Formula, Method, Remark, Static permittivity of the film along the normal
"amorphous SiO2 on 4H-SiC(11-20), slab 3 of 3", r2SCAN+rVV10, not checked against measurements, 3.38